Simulation summary

r2SCAN meta-GGA predicts that Hf2AlGe3 (space group Amm2) has a hafnium 5d density of states at the Fermi energy per eV per hafnium atom of 0.42, an aluminum 3p density of states at the Fermi energy per eV per aluminum atom of 0.12, a germanium 4s density of states at the Fermi energy per eV per germanium atom of 0.014 and a germanium 4p density of states at the Fermi energy per eV per germanium atom of 0.10. r2SCAN meta-GGA predicts that Zr4ZnGeC2 (space group P-6m2) has a zirconium 4d density of states at the Fermi energy per eV per zirconium atom of 0.75, a zinc 3d density of states at the Fermi energy per eV per zinc atom of 0.016, a germanium 4s density of states at the Fermi energy per eV per germanium atom of 0.007, a germanium 4p density of states at the Fermi energy per eV per germanium atom of 0.13 and a carbon 2p density of states at the Fermi energy per eV per carbon atom of 0.10. r2SCAN meta-GGA gives BiMn2Se4 (space group Cmcm) a bismuth 6s density of states at the Fermi energy per eV per bismuth atom of 0.017, a bismuth 6p density of states at the Fermi energy per eV per bismuth atom of 0.077, a manganese 3d density of states at the Fermi energy per eV per manganese atom of 0.22 and a selenium 4p density of states at the Fermi energy per eV per selenium atom of 0.36. r2SCAN meta-GGA predicts that LaRh2GeSb (space group P4/nmm) has an antimony 5p density of states at the Fermi energy per eV per antimony atom of 0.38. r2SCAN meta-GGA predicts that Ag2Zn3Al2 (space group C2/m) has a silver 4d density of states at the Fermi energy per eV per silver atom of 0.057, a zinc 3d density of states at the Fermi energy per eV per zinc atom of 0.008 and an aluminum 3p density of states at the Fermi energy per eV per aluminum atom of 0.32. r2SCAN meta-GGA predicts that BaAu10In2 (space group Fmmm) has a barium 5d density of states at the Fermi energy per eV per barium atom of 0.24, a gold 5d density of states at the Fermi energy per eV per gold atom of 0.059, an indium 5s density of states at the Fermi energy per eV per indium atom of 0.15 and an indium 5p density of states at the Fermi energy per eV per indium atom of 0.25. r2SCAN meta-GGA predicts that HfFeCoB2 (space group I-4m2) has a hafnium 5d density of states at the Fermi energy per eV per hafnium atom of 0.42, an iron 3d density of states at the Fermi energy per eV per iron atom of 0.92, a cobalt 3d density of states at the Fermi energy per eV per cobalt atom of 0.76 and a boron 2p density of states at the Fermi energy per eV per boron atom of 0.17. r2SCAN meta-GGA predicts that TiNbZnSn (space group Pmmm) has a titanium 3d density of states at the Fermi energy per eV per titanium atom of 0.92, a niobium 4d density of states at the Fermi energy per eV per niobium atom of 0.67, a zinc 3d density of states at the Fermi energy per eV per zinc atom of 0.016, a tin 5s density of states at the Fermi energy per eV per tin atom of 0.015 and a tin 5p density of states at the Fermi energy per eV per tin atom of 0.13.